Simulation summary

- Ta3Ti [P4/nmm, tetragonal]: PBEsol+DMFT electronic heat capacity coefficient γ 17.432 mJ/(mol K²)
- Ru2WNbTa2 [Cmmm, orthorhombic], under 20 GPa pressure: PBEsol+DMFT electronic heat capacity coefficient γ 9.072 mJ/(mol K²)
- Ag4CuRh [Pmmm, orthorhombic]: PBEsol+DMFT electronic heat capacity coefficient γ 14.424 mJ/(mol K²)
- CoHgS2 [R-3m, rhombohedral]: PBEsol+DMFT electronic heat capacity coefficient γ 7.000 mJ/(mol K²)